h-boron nitride (P6₃/mmc), C–vacancy complex (C_N–Va_B); PBE0 (remark: C_N–v_B(+1) can rearrange into a lower defect; C_N–v_B can rearrange into a lower defect); transition level above valence band (+1/-1) 3.11 eV
La2Zn3Hg3Si2 (C2); PBEsol; energy of formation -0.4 eV per atom
triclinic BaPuO₄(OH)·H₂O (P1̄); r2SCAN; energy above hull 6 meV/atom; cohesive energy 4.74 eV/atom; density 5.60 g/cm³; formation energy with spin-orbit coupling -2.118 eV/atom
cobalt triantimonide skutterudite, holes; HSE06 with spin–orbit coupling; highest power factor over relaxation time (with a coefficient of at least 100 microvolt per K, 300 K) 1.3 ×10¹⁰ W/(m K² s); highest power factor over relaxation time (with a coefficient of at least 100 microvolt per K, 600 K) 33 ×10¹⁰ W/(m K² s)